DFT-r2SCAN predicts that the (001) surface of Ti4NbN5 [I4/m] (remark: on (001), N next to Nb, H to N and Nb) has a r2SCAN NH₃(g) dissociative chemisorption barrier of 0.10 eV, a ΔE‡_diss(NH₃*, r²SCAN) of 0.93 eV and a r2SCAN saddle-point energy for NH₃ dissociation of 0.1 eV.
DFT-r2SCAN predicts that the (011) surface of Zr3Mn2Ga6 [Pmmn] (remark: on the Mn side of (011), with the saddle 0.27 eV below the gas) has a r2SCAN NH₃(g) dissociative chemisorption barrier of 0.00 eV.